GeSi7 in P-43m / HSE06, on the structure from r²SCAN, of the electrons alone, at long wavelengths / optical birefringence from the HSE06 hybrid functional 0.000 / HSE06 refractive index 3.388